crystal, symmetry, functional, result
orthorhombic KCu2As4, "Fddd, #70", DFT (r2SCAN), cell volume 1217 Å³; number of atoms in the cell 56; volume per atom 21.74 Å³
Ni2Pt, Immm, DFT (r2SCAN), cell volume 73.92 Å³; number of atoms in the cell 6